{"compound": "Al4 C4 Ge1", "space_group": "P63mc", "method": "r2SCAN", "net magnetic moment [μB per formula unit]": 0.00}
{"compound": "Al1 Mn1 Ni1 Pt1", "space_group": "F-43m", "method": "r2SCAN", "net magnetic moment [μB per formula unit]": 4.74}
{"compound": "As2 Au1 Cu1 Na4", "space_group": "Pmma", "method": "r2SCAN+rVV10", "net magnetic moment [μB per formula unit]": 0.00}
{"compound": "Mg2Ge3O8", "space_group": "P63mc", "method": "r2SCAN+U", "net magnetic moment [μB per formula unit]": 0.00}